r²SCAN gives YNi4In (space group Cmmm) an intensity reflection coefficient at 450 nm of 56 %, an intensity reflection coefficient at 550 nm of 61 %, an intensity reflection coefficient at 633 nm of 65 % and an intensity reflection coefficient at 650 nm of 65 %.
r²SCAN predicts that YSc2MgPd4 (space group R-3m) has an intensity reflection coefficient at 450 nm of 36 %, an intensity reflection coefficient at 550 nm of 42 %, an intensity reflection coefficient at 633 nm of 57 % and an intensity reflection coefficient at 650 nm of 61 %.